Calculated properties

[DFT-r2SCAN] tetragonal Ga3BP4 [P-4m2]: average electron effective mass = 0.35 m_0
[DFT-PBEsol] tetragonal AgKRb4Te2H2 [I4/mmm]: average electron effective mass = 0.33 m_0
[DFT-r2SCAN] Ca6CrN5 [P63/mcm]: average electron effective mass = 4.60 m_0
[DFT-r2SCAN] monoclinic ZnCsF4 [C2/c]: average electron effective mass = 2.40 m_0